Within r²SCAN, W3Al8 in C2/m is found to have a lightness (L*) of 76, a redness (a*) of -1, a color parameter b* of -2 and a chroma in the CIE L*a*b* colour space of 2.

Within r²SCAN, tetragonal Sc3Cu2Ag in P4/mmm, no. 123 is found to have a lightness (L*) of 68, a redness (a*) of 7, a color parameter b* of 9 and a chroma in the CIE L*a*b* colour space of 12.

Within r²SCAN, Rh2MnAl in Fm-3m is found to have a lightness (L*) of 76, a redness (a*) of 0.00, a color parameter b* of 1 and a chroma in the CIE L*a*b* colour space of 1.

Within r²SCAN, orthorhombic La3Ga8 in Immm, no. 71 is found to have a lightness (L*) of 80, a redness (a*) of 1, a color parameter b* of 2 and a chroma in the CIE L*a*b* colour space of 2.

tetragonal Ta4W3Cr in P4/mmm, no. 123 was studied in r²SCAN, where its lightness (L*) equals 76, its redness (a*) equals 3, its color parameter b* equals -1 and its chroma in the CIE L*a*b* colour space equals 3.

monoclinic Y5SbS5 in C2/m, no. 12 was studied in r²SCAN+rVV10, where its lightness (L*) equals 45, its redness (a*) equals -9, its color parameter b* equals -14 and its chroma in the CIE L*a*b* colour space equals 17.

Within r²SCAN, LaTi2Co2 in I4/mmm is found to have a lightness (L*) of 81, a redness (a*) of -2, a color parameter b* of 0.00 and a chroma in the CIE L*a*b* colour space of 2.

rhombohedral Ca3Ni6IrB2 in R-3m, no. 166 was studied in r²SCAN, where its lightness (L*) equals 78, its redness (a*) equals 3, its color parameter b* equals 4 and its chroma in the CIE L*a*b* colour space equals 5.

Within r²SCAN, SrCaGa2N2 in P4mm is found to have a lightness (L*) of 64, a redness (a*) of 7, a color parameter b* of 18 and a chroma in the CIE L*a*b* colour space of 19.

Within r²SCAN, tetragonal ScWRh6 in P4/mmm, no. 123 is found to have a lightness (L*) of 85, a redness (a*) of 0.00, a color parameter b* of 4 and a chroma in the CIE L*a*b* colour space of 4.

orthorhombic Y2GaP in Cmcm, no. 63 was studied in r²SCAN, where its lightness (L*) equals 69, its redness (a*) equals -1, its color parameter b* equals 0.00 and its chroma in the CIE L*a*b* colour space equals 1.

Within r²SCAN, tetragonal La4Cu3O4Se4 in I-42m, no. 121 is found to have a lightness (L*) of 51, a redness (a*) of 1, a color parameter b* of -7 and a chroma in the CIE L*a*b* colour space of 7.